When amorphous silicon-arsenic-tellurium-selenium (23 at.% Si, 11 at.% As, 8 at.% Te and 58 at.% Se) is calculated with r2SCAN+rVV10 (remark: a learned potential made the glass), the site-averaged As Born charge is 1.33 e, the site-averaged Se Born charge is -1.13 e, the site-averaged Si Born charge is 2.25 e and the site-averaged Te Born charge is -0.13 e.
When amorphous Si/Sn-doped In2O3 (10 cation % Si and 6 cation % Sn) is calculated with r2SCAN+rVV10 (remark: a learned potential made the glass), the site-averaged In Born charge is 3.27 e, the site-averaged O Born charge is -2.09 e, the site-averaged Si Born charge is 3.29 e and the site-averaged Sn Born charge is 4.00 e.
We ran r2SCAN+rVV10 on melt-quenched amorphous Si0.41Ca0.25B0.19Al0.15O1.58 (remark: a learned potential made the glass) and found that its site-averaged Al Born charge is 2.71 e, its site-averaged B Born charge is 2.14 e, its site-averaged Ca Born charge is 2.35 e, its site-averaged O Born charge is -1.69 e and its site-averaged Si Born charge is 3.11 e.
When a-Si25.4Mg11.9O62.7 is calculated with r2SCAN+rVV10 (remark: a learned potential made the glass), the site-averaged Mg Born charge is 2.03 e, the site-averaged O Born charge is -1.67 e and the site-averaged Si Born charge is 3.16 e.
When a-In20.8Ge8.6Zn5.1Al4.7O60.7 is calculated with r2SCAN+rVV10 (remark: a learned potential made the glass), the site-averaged Al Born charge is 2.85 e, the site-averaged Ge Born charge is 3.42 e, the site-averaged In Born charge is 3.22 e, the site-averaged O Born charge is -2.00 e and the site-averaged Zn Born charge is 2.13 e.
When amorphous Ge24Sb15Se40Te21 is calculated with r2SCAN+rVV10 (remark: a learned potential made the glass), the site-averaged Ge Born charge is 2.35 e, the site-averaged Sb Born charge is 2.81 e, the site-averaged Se Born charge is -1.75 e and the site-averaged Te Born charge is -1.29 e.
When a-IGZO (Zn:In:Ga = 43:33:24) is calculated with r2SCAN+rVV10 (remark: a learned potential made the glass), the site-averaged Ga Born charge is 2.89 e, the site-averaged In Born charge is 3.21 e, the site-averaged O Born charge is -2.07 e and the site-averaged Zn Born charge is 2.12 e.
We ran r2SCAN+rVV10 on a-Si35.8Al4.9O20.2N39.2 (remark: a learned potential made the glass) and found that its site-averaged Al Born charge is 2.80 e, its site-averaged N Born charge is -2.31 e, its site-averaged O Born charge is -1.98 e and its site-averaged Si Born charge is 3.26 e.
When amorphous arsenic-antimony-sulfur (29 at.% As, 35 at.% Sb and 36 at.% S) is calculated with r2SCAN+rVV10 (remark: a learned potential made the glass), the site-averaged As Born charge is -0.12 e, the site-averaged S Born charge is -2.32 e and the site-averaged Sb Born charge is 2.46 e.
We ran r2SCAN+rVV10 on a-Zn25.2Ga10.4Si7.8O56.5 (remark: a learned potential made the glass) and found that its site-averaged Ga Born charge is 2.81 e, its site-averaged O Born charge is -1.89 e, its site-averaged Si Born charge is 3.14 e and its site-averaged Zn Born charge is 2.10 e.
When amorphous Hf57Mg43 oxide is calculated with r2SCAN+rVV10 (remark: a learned potential made the glass), the site-averaged Hf Born charge is 4.75 e, the site-averaged Mg Born charge is 2.13 e and the site-averaged O Born charge is -2.31 e.
We ran r2SCAN+rVV10 on amorphous Si63B37 oxide (remark: a learned potential made the glass) and found that its site-averaged B Born charge is 2.22 e, its site-averaged O Born charge is -1.57 e and its site-averaged Si Born charge is 3.21 e.